DFT results

PrZn2Al2 (space group I4/mmm)
functional: r2SCAN
maximum ρλ over the transport axes: 23.4 ×10⁻¹⁶ Ω m²